Calculated properties

BaSr4Zn (No. 123)
functional: r2SCAN
unit-cell volume: 288.5 Å³
number of formula units Z: 1
volume per atom: 48.09 Å³

YSc2In3Se6 (No. 12)
functional: LDA
unit-cell volume (24 atoms): 585.2 Å³

KInF4 (I-4m2)
functional: SCAN
unit-cell volume (Z = 2): 196.3 Å³

YSc3Al4Ge4 (Cm)
functional: r2SCAN
unit-cell volume: 444.4 Å³
number of atoms in the cell: 24
volume per atom: 18.52 Å³

lithium zinc germanate (No. 7)
functional: r2SCAN+rVV10
unit-cell volume (Z = 2): 170.6 Å³

CsSnS2 (No. 5)
functional: r2SCAN+rVV10
unit-cell volume: 564.6 Å³
number of formula units Z: 4
volume per atom: 35.29 Å³

mercurous nitrate (No. 4)
functional: rev-vdW-DF2
unit-cell volume (Z = 8): 625.2 Å³

lanthanum manganite (No. 167)
functional: CHGNet 0.3.0 (machine-learned potential)
unit-cell volume (hexagonal axes): 374.1 Å³
number of formula units Z: 6

BeCN2 (No. 131)
functional: PBE
unit-cell volume (Z = 2): 114.8 Å³

KYHf2Te6 (No. 38)
functional: MACE-MPA-0 (machine-learned potential)
unit-cell volume (Z = 2): 738.7 Å³

CaB2C2 (No. 140)
functional: r2SCAN
unit-cell volume: 211.2 Å³
number of formula units Z: 4

YScAu2Ge2 (No. 156)
functional: HSE06
unit-cell volume: 118.2 Å³
number of formula units Z: 1

NiOsO4 (Cmmm)
functional: r2SCAN
unit-cell volume: 122.2 Å³
number of atoms in the cell: 12

Pb2SnSe2Te (Imm2)
functional: PBEsol
unit-cell volume (12 atoms): 353.0 Å³

LaIrZn2 (Cmcm)
functional: r2SCAN
unit-cell volume: 316.8 Å³
number of atoms in the cell: 16
volume per atom: 19.80 Å³

Ti5Te4 (No. 87)
functional: r2SCAN
unit-cell volume: 402.7 Å³
number of atoms in the cell: 18

PtCuAsS2 (Cmc21)
functional: PBEsol
unit-cell volume: 342.8 Å³
number of formula units Z: 4

EuPt3B (No. 227)
functional: r2SCAN
unit-cell volume: 1467 Å³
number of formula units Z: 16

ZnBe2S3 (No. 31)
functional: r2SCAN
unit-cell volume: 192.4 Å³
number of formula units Z: 2

AlB3Sb4 (No. 215)
functional: r2SCAN
unit-cell volume: 166.4 Å³
number of atoms in the cell: 8

MgBiO3 (No. 148)
functional: r2SCAN
unit-cell volume (hexagonal axes): 404.0 Å³
number of formula units Z: 6

TmPt2 (No. 227)
functional: r2SCAN
unit-cell volume: 436.6 Å³
number of atoms in the cell: 24

CuPtTaO6 (No. 102)
functional: r2SCAN
unit-cell volume: 194.8 Å³
number of atoms in the cell: 18

LaNiSn (No. 189)
functional: MACE-MPA-0 (machine-learned potential)
unit-cell volume: 200.2 Å³
number of atoms in the cell: 9